With r2SCAN, at 300 K with vibrations, we obtain for C15 ZrMo2 (space group Fd-3m) a unit cell volume (Z = 8) of 440.9 Å³.
With MEAM (force field), we obtain for MnFe6Co (space group P4/mmm) a unit cell volume (Z = 1) of 93.88 Å³.
With PET-MAD-S 1.6 (machine-learned potential), we obtain for HfGe5N8 (space group I-4, #82) a unit cell volume of 333.8 Å³ and a number of formula units Z of 2.
Calculations on CsUO3F (space group P21/m, #11) with r2SCAN yield a unit cell volume (Z = 2) of 229.2 Å³ and a volume per atom of 19.10 Å³.
Calculations on Hf5Te4 (space group I4/m, #87) with r2SCAN yield a unit cell volume of 435.6 Å³ and a number of atoms in the cell of 18.
Calculations on Na4PdPtH4 (space group Cmmm, #65) with mBEEF yield a unit cell volume of 282.3 Å³, a number of atoms in the cell of 20 and a volume per atom of 14.11 Å³.
With PBEsol, we obtain for InGaAlAs3 (space group Imm2, #44) a unit cell volume (Z = 2) of 293.9 Å³ and a volume per atom of 24.49 Å³.
Calculations on PbSn2Br2F4 (space group C2/m, #12) with vdW-DF-cx yield a unit cell volume (18 atoms) of 377.3 Å³.
With EAM (force field), we obtain for Fe2PtNi (space group Cmmm, #65) a unit cell volume (Z = 2) of 94.43 Å³.
With WC, we obtain for Al5InSb2As4 (space group P3m1, #156) a unit cell volume (12 atoms) of 309.1 Å³.
With AM05, we obtain for rhombohedral CsGeBr3 (space group R3m) a unit cell volume (hexagonal axes) of 548.1 Å³ and a number of formula units Z of 3.
Calculations on CuIn3Te5 (space group Fdd2, #43) with r2SCAN+rVV10 yield a unit cell volume (144 atoms) of 4749 Å³ and a volume per atom of 32.98 Å³.
Calculations on CoGaNbO6 (space group P2/c, #13) with r2SCAN+U yield a unit cell volume of 191.5 Å³ and a number of formula units Z of 2.
With LDA, we obtain for PbMnO3 (space group P63/mmc, #194) a unit cell volume (Z = 2) of 116.7 Å³.
With r2SCAN, we obtain for B2PAs (space group P-4m2, #115) a unit cell volume of 50.53 Å³ and a number of atoms in the cell of 4.
Calculations on ordered CuInTe0.5Se0.5S (space group P1, #1) with PBEsol yield a unit cell volume (16 atoms) of 377.2 Å³.
Calculations on La3RhSn2 (space group Pnma, #62) with r2SCAN yield a unit cell volume of 721.9 Å³, a number of atoms in the cell of 24 and a volume per atom of 30.08 Å³.
Calculations on orthorhombic CaVO3 (space group Pnma, #62) with r2SCAN yield a unit cell volume of 213.2 Å³ and a number of atoms in the cell of 20.
With rev-vdW-DF2, we obtain for TiS2 (space group Pa-3, #205) a unit cell volume of 213.5 Å³ and a number of atoms in the cell of 12.
With r2SCAN+rVV10, we obtain for Cs3CdI5 (space group I4/mcm, #140) a unit cell volume (Z = 4) of 1687 Å³.
With r2SCAN+D4, we obtain for Lu2CI2 (space group R-3m, #166) a unit cell volume (hexagonal axes) of 383.9 Å³ and a number of atoms in the cell of 15.
With rSCAN, we obtain for rocksalt SnS a unit cell volume (Z = 4) of 195.9 Å³ and a volume per atom of 24.49 Å³.
With PBE, we obtain for Bi4AsTe4I (space group C2/m) a unit cell volume (20 atoms) of 716.3 Å³ and a volume per atom of 35.82 Å³.
With r2SCAN+U, we obtain for Mg5MnO6 (space group C2/m, #12) a unit cell volume (24 atoms) of 230.6 Å³ and a volume per atom of 9.610 Å³.
Calculations on YLu3Al4 (space group Im-3m) with PET-OMat-S (machine-learned potential) yield a unit cell volume (Z = 2) of 354.5 Å³.
Calculations on KGeVCl6 (space group P312, #149) with r2SCAN yield a unit cell volume of 251.4 Å³ and a number of atoms in the cell of 9.
Calculations on Ti6ZnSn (space group P4/mmm, #123) with PBEsol yield a unit cell volume (16 atoms) of 262.6 Å³.
With PET-MAD-S 1.6 (machine-learned potential), we obtain for Sr2FeI6 (space group Fm-3m, #225) a unit cell volume of 1254 Å³, a number of atoms in the cell of 36 and a volume per atom of 34.84 Å³.
With HSE06, we obtain for TaRh3Co3Al (space group Amm2, #38) a unit cell volume (16 atoms) of 202.8 Å³.
With r2SCAN+rVV10, we obtain for Ta4GeTe (space group P4/nmm) a unit cell volume of 236.0 Å³ and a number of atoms in the cell of 12.
Calculations on ordered Mg0.2Hg0.8S0.2Te0.8 (space group I-4m2, #119) with r2SCAN yield a unit cell volume (20 atoms) of 663.4 Å³.
Calculations on YAl2InN4 (space group P2/m, #10) with r2SCAN yield a unit cell volume (Z = 1) of 87.17 Å³.